{"compound": "NbCuIn", "space_group": "I4mm", "method": "r²SCAN", "states at the Fermi level [per eV per atom]": 0.35}
{"compound": "Bi₈ZnBa₄", "space_group": "Pmm2", "method": "r2SCAN+rVV10", "states at the Fermi level [per eV per atom]": 0.32}
{"compound": "ordered LaIn₂.₅Ga₀.₅", "space_group": "Amm2", "method": "r²SCAN", "states at the Fermi level [per eV per atom]": 0.34}
{"compound": "Pt₉Fe₂W", "space_group": "P4/mmm", "method": "r²SCAN", "states at the Fermi level [per eV per atom]": 0.67}
{"compound": "Ni₈La₁₆O₃₃", "space_group": "I4̄", "method": "r2SCAN+U", "states at the Fermi level [per eV per atom]": 0.042}
{"compound": "Ru4Al13", "space_group": "C2/m", "method": "r²SCAN", "states at the Fermi level [per eV per atom]": 0.21}
{"compound": "PtRu₂Ta", "space_group": "P4/mmm", "method": "r²SCAN", "states at the Fermi level [per eV per atom]": 0.70}
{"compound": "Pt₅RhFe₆", "space_group": "Immm", "method": "r²SCAN", "states at the Fermi level [per eV per atom]": 0.73}
{"compound": "Sn₂In₃RuSc₃", "space_group": "P6̄2m", "method": "r²SCAN", "states at the Fermi level [per eV per atom]": 0.24}
{"compound": "AuAgNb", "space_group": "P4/nmm", "method": "r²SCAN", "states at the Fermi level [per eV per atom]": 0.36}
{"compound": "CuPdTiZr", "space_group": "P4mm", "method": "r²SCAN", "states at the Fermi level [per eV per atom]": 0.52}
{"compound": "AlFeIr₂", "space_group": "P4/mmm", "method": "r²SCAN", "states at the Fermi level [per eV per atom]": 0.36}
{"compound": "MnRh₂Ge", "space_group": "P4/mmm", "method": "r²SCAN", "states at the Fermi level [per eV per atom]": 0.36}
{"compound": "Pt₇Pd₂CaSr₂", "space_group": "R3̄m", "method": "r²SCAN", "states at the Fermi level [per eV per atom]": 0.56}
{"compound": "SnCuRu₂Sc₄", "space_group": "R3̄m", "method": "r²SCAN", "states at the Fermi level [per eV per atom]": 0.54}
{"compound": "MgSc₂S", "space_group": "R3m", "method": "r²SCAN", "states at the Fermi level [per eV per atom]": 0.75}
{"compound": "FeHoC₂", "space_group": "Amm2", "method": "r²SCAN", "states at the Fermi level [per eV per atom]": 0.38}
{"compound": "In₂Cd₂PtRhLi₂", "space_group": "P4̄m2", "method": "r²SCAN", "states at the Fermi level [per eV per atom]": 0.33}
{"compound": "Mn₄SiSb₂", "space_group": "I4/mcm", "method": "r²SCAN", "states at the Fermi level [per eV per atom]": 0.49}
{"compound": "Ti3NbZn2", "space_group": "P4/mmm", "method": "r²SCAN", "states at the Fermi level [per eV per atom]": 0.63}
{"compound": "Ti3Ru2Au", "space_group": "P4/mmm", "method": "r²SCAN", "states at the Fermi level [per eV per atom]": 0.71}
{"compound": "GaSc₅S₄", "space_group": "I4/m", "method": "r²SCAN", "states at the Fermi level [per eV per atom]": 0.34}
{"compound": "AuPt₂Mo", "space_group": "P4/mmm", "method": "r²SCAN", "states at the Fermi level [per eV per atom]": 0.64}
{"compound": "Sc2MgCu2", "space_group": "P4/mbm", "method": "r²SCAN", "states at the Fermi level [per eV per atom]": 1.01}
{"compound": "Ag2FeF6", "space_group": "P42/mnm", "method": "r2SCAN+U", "states at the Fermi level [per eV per atom]": 0.42}
{"compound": "Sn₄Fe₄Zr₃", "space_group": "Pnma", "method": "r²SCAN", "states at the Fermi level [per eV per atom]": 0.46}
{"compound": "NiAg₆Cl₁₂", "space_group": "R3̄", "method": "r2SCAN+U+rVV10", "states at the Fermi level [per eV per atom]": 0.45}
{"compound": "Al₃CrZr₃Ge₂", "space_group": "P6̄2m", "method": "r²SCAN", "states at the Fermi level [per eV per atom]": 0.60}
{"compound": "AlIn₂Ti₅", "space_group": "I4/mmm", "method": "r²SCAN", "states at the Fermi level [per eV per atom]": 0.83}
{"compound": "ScTiRh2", "space_group": "P4/mmm", "method": "r²SCAN", "states at the Fermi level [per eV per atom]": 0.93}
{"compound": "PtRuCrW", "space_group": "Pmmm", "method": "r²SCAN", "states at the Fermi level [per eV per atom]": 0.46}
{"compound": "PdRuCr₄", "space_group": "F4̄3m", "method": "r²SCAN", "states at the Fermi level [per eV per atom]": 0.53}